DFT (r2SCAN) run on ScCoPdAl (F-43m, #216) finished: maximum spin moment within an atomic sphere = 1.49 μ_B
DFT (r2SCAN) run on YbOs2 (P63/mmc) finished: maximum spin moment within an atomic sphere = 0.37 μ_B